{"formula": "V₈Os", "sg": "I4/mmm, no. 139", "xc": "r²SCAN", "average partial charge on vanadium by Bader partitioning [e]": 0.23, "average partial charge on osmium by Bader partitioning [e]": -1.84}
{"formula": "Ti₈Sb", "sg": "I4/mmm, no. 139", "xc": "r²SCAN", "average partial charge on titanium by Bader partitioning [e]": 0.23, "average partial charge on antimony by Bader partitioning [e]": -1.68}
{"formula": "Y₃MgRhPt₂Zn₂", "sg": "Amm2, no. 38", "xc": "r²SCAN", "average partial charge on yttrium by Bader partitioning [e]": 1.71, "average partial charge on magnesium by Bader partitioning [e]": 1.45, "average partial charge on rhodium by Bader partitioning [e]": -1.86, "average partial charge on platinum by Bader partitioning [e]": -2.18, "average partial charge on zinc by Bader partitioning [e]": -0.18}
{"formula": "La₃Ir₃Ga₂", "sg": "Cmcm, no. 63", "xc": "r²SCAN", "average partial charge on lanthanum by Bader partitioning [e]": 1.39, "average partial charge on iridium by Bader partitioning [e]": -1.56, "average partial charge on gallium by Bader partitioning [e]": 0.25}
{"formula": "Cs₂AtBr₇", "sg": "I4/mmm, no. 139", "xc": "r²SCAN+rVV10", "average partial charge on cesium by Bader partitioning [e]": 0.90, "average partial charge on astatine by Bader partitioning [e]": 1.02, "average partial charge on bromine by Bader partitioning [e]": -0.40}
{"formula": "RbLi₂TaSe₄", "sg": "Ama2, no. 40", "xc": "r²SCAN+rVV10", "average partial charge on rubidium by Bader partitioning [e]": 0.86, "average partial charge on lithium by Bader partitioning [e]": 0.87, "average partial charge on tantalum by Bader partitioning [e]": 1.76, "average partial charge on selenium by Bader partitioning [e]": -1.09}
{"formula": "Ta2CAs", "sg": "R3m", "xc": "r²SCAN", "average partial charge on tantalum by Bader partitioning [e]": 1.58, "average partial charge on carbon by Bader partitioning [e]": -1.99, "average partial charge on arsenic by Bader partitioning [e]": -1.17}
{"formula": "Cu₂ZnSiSe₂S₂", "sg": "C2, no. 5", "xc": "r²SCAN", "average partial charge on copper by Bader partitioning [e]": 0.48, "average partial charge on zinc by Bader partitioning [e]": 0.90, "average partial charge on silicon by Bader partitioning [e]": 2.37, "average partial charge on selenium by Bader partitioning [e]": -0.96, "average partial charge on sulfur by Bader partitioning [e]": -1.15}
{"formula": "KCdVCl₆", "sg": "Cc, no. 9", "xc": "r²SCAN+U+rVV10", "average partial charge on potassium by Bader partitioning [e]": 0.88, "average partial charge on cadmium by Bader partitioning [e]": 1.23, "average partial charge on vanadium by Bader partitioning [e]": 1.80, "average partial charge on chlorine by Bader partitioning [e]": -0.65}
{"formula": "K₂Au₂ThTe₄", "sg": "C2/m, no. 12", "xc": "r²SCAN+rVV10", "average partial charge on potassium by Bader partitioning [e]": 0.80, "average partial charge on gold by Bader partitioning [e]": -0.39, "average partial charge on thorium by Bader partitioning [e]": 2.05, "average partial charge on tellurium by Bader partitioning [e]": -0.72}
{"formula": "Li₃Sc₃SnGe₂", "sg": "P6̄2m, no. 189", "xc": "r²SCAN", "average partial charge on lithium by Bader partitioning [e]": 0.83, "average partial charge on scandium by Bader partitioning [e]": 1.50, "average partial charge on tin by Bader partitioning [e]": -2.39, "average partial charge on germanium by Bader partitioning [e]": -2.29}
{"formula": "Nb₂Ru₅GaB₂", "sg": "P4/mbm, no. 127", "xc": "r²SCAN", "average partial charge on niobium by Bader partitioning [e]": 1.39, "average partial charge on ruthenium by Bader partitioning [e]": -0.52, "average partial charge on gallium by Bader partitioning [e]": 0.36, "average partial charge on boron by Bader partitioning [e]": -0.26}